{"formula": "InTa5Zr2", "sg": "P4/mmm, tetragonal", "xc": "PBEsol", "total spin moment [μB per formula unit]": 0.00}
{"formula": "In2NiGd", "sg": "Cmcm, orthorhombic", "xc": "r2SCAN", "total spin moment [μB per formula unit]": 7.40}
{"formula": "WVO5", "sg": "Amm2, orthorhombic", "xc": "SCAN", "remark": "another spin order may be lower", "total magnetic moment [μB per formula unit]": 0.90}
{"formula": "IrBi12Y3O24", "sg": "R-3, rhombohedral", "xc": "r2SCAN", "net magnetic moment per formula unit [μB]": 0.00}